Computed values

Q: What does r2SCAN with spin–orbit coupling give for HfSeS (P3m1)?
A: The valence-band spin-orbit splitting ΔSO is 0.39 eV, the spin splitting of the valence band is 0.00 meV, the spin splitting of the conduction band is 0.00 meV and the spin-splitting parameter α of the conduction band is 0.06 eV Å.